Simulation summary

Task: estimate the GGA-PBE result for Hf5N5O2 (#12).
Answer: unit cell volume 280.5 Å³, number of atoms in the cell 24 and volume per atom 11.69 Å³